Within PBEsol+SOC, PdCoNb in Imm2, orthorhombic is found to have a calculated band gap of 0.0 eV.
Within DFT-r2SCAN, the (111) surface of Cu3Zn in Pm-3m (ending in Cu3Zn over Cu3Zn) is found to have a work function of 4.9 eV.